Q: What does hybrid DFT (HSE06) give for monoclinic Rb4RuO4 [C2/m] (sheared by +3.38% between the [100] and [010] axes)?
A: The lowest optical phonon frequency at Γ (imaginary shown as negative) is 71.01 cm-1.

Q: What does SevenNet-0+D3(BJ) (machine-learned potential) give for monoclinic HfTiGe2O8 [Cm]?
A: The lowest optical phonon frequency at Γ (imaginary shown as negative) is 87.13 cm-1.

Q: What does DFT (PBEsol) give for hexagonal AgCuCo2O4 [P-6m2] (at the lattice parameters of AgCuFe2O4)?
A: The lowest optical phonon frequency at Γ (imaginary shown as negative) is 56.52 cm-1.

Task: estimate the PET-MAD-S 1.6 (machine-learned potential) result for ScRhAu2 [P4/mmm] (+3% uniaxial strain along [110], other dimensions held).
Answer: lowest optical phonon frequency at Γ (imaginary shown as negative) 84.86 cm-1

Task: estimate the DFT (PBEsol) result for orthorhombic Pb2CdS3 [Immm] (biaxial ε∥ = +3%, (001) plane).
Answer: lowest optical phonon frequency at Γ (imaginary shown as negative) -76.62 cm-1

Q: What does HISS give for Ti3BC3 [P4/mmm]?
A: The lowest optical phonon frequency at Γ (imaginary shown as negative) is 216.4 cm-1.

Q: What does DFT (PBEsol) give for Hf3ZrO8 [Amm2] (+2% biaxial strain in the (001) plane)?
A: The lowest optical phonon frequency at Γ (imaginary shown as negative) is -31.17 cm-1, the one-third of the trace of the high-frequency dielectric tensor is 5.309 and the direction-averaged n(0) is 2.304.

Task: estimate the SevenNet-0 (machine-learned potential) result for In3Al2P2Sb3 [R3m] (+3% biaxial strain in the (0001) plane, other dimensions held).
Answer: lowest optical phonon frequency at Γ (imaginary shown as negative) 28.01 cm-1

Q: What does BEEF-vdW give for monoclinic MgCdHgZnS4 [Pm]?
A: The lowest optical phonon frequency at Γ (imaginary shown as negative) is 31.44 cm-1.

Task: estimate the PET-OMat-S (machine-learned potential) result for YNi2Si2 [I4/mmm].
Answer: lowest optical phonon frequency at Γ (imaginary shown as negative) 141.3 cm-1

Task: estimate the HSE06+D3(BJ) result for NbSnS2Se2 [P-6m2] (at 1.5 GPa).
Answer: lowest optical phonon frequency at Γ (imaginary shown as negative) 25.73 cm-1

Task: estimate the DFT (r2SCAN) result for monoclinic ZnSiAsSb [Cc].
Answer: lowest optical phonon frequency at Γ (imaginary shown as negative) 69.16 cm-1

Q: What does DFT (PBEsol) give for monoclinic Ba2Ta2O7 [C2/m]?
A: The lowest optical phonon frequency at Γ (imaginary shown as negative) is 66.90 cm-1, the one-third of the trace of the high-frequency dielectric tensor is 3.383 and the direction-averaged n(0) is 1.839.

Task: estimate the MACE-MPA-0 (machine-learned potential) result for tetragonal ZrCu2Pb2 [I4/mmm] (at the lattice parameters of ZrCu2Ge2).
Answer: lowest optical phonon frequency at Γ (imaginary shown as negative) -58.81 cm-1

Task: estimate the MACE-MPA-0+D3(BJ) (machine-learned potential) result for rhombohedral Sb2Se2Te [R-3m] (sheared by +3% between the [11-20] and [0001] axes).
Answer: lowest optical phonon frequency at Γ (imaginary shown as negative) 58.02 cm-1

Q: What does DFT (r2SCAN) give for Ba2MgS2I2 [I4/mmm]?
A: The lowest optical phonon frequency at Γ (imaginary shown as negative) is 54.00 cm-1, the lattice thermal conductivity at 300 K, averaged over x, y and z is 1.461 W/mK, the κ_lat ⊥ c at 300 K is 1.888 W/mK and the lattice thermal conductivity (κxx + κyy + κzz)/3 at 300 K with one isotope per element is 1.475 W/mK.